DFT results

Sc2BC2 [I4/mmm, No. 139] (spin-orbit: if heavy) was studied in anisotropic Eliashberg theory in r2SCAN, where its Tc (anisotropic Eliashberg, r2SCAN, any SOC correction included) equals 0.0 K. Sc5GeS5 [C2/m] was studied in anisotropic Eliashberg theory in r2SCAN, where its Tc (anisotropic Eliashberg, r2SCAN, any SOC correction included) equals 0.0 K.